Calculated properties

crystal	symmetry	theory	plasma frequency [eV]	vF,rms [×10⁵ m/s]	product of resistivity and mean free path [×10⁻¹⁶ Ω m²]	lowest free-carrier plasma energy [eV]	max. plasma freq. [eV]	resistivity scaling figure of merit ρλ for the best axis [×10⁻¹⁶ Ω m²]
Sr2PdZn2P3	P63/mmc	r2SCAN meta-GGA	2.97	7.34	46.6	0.20	3.64	31.1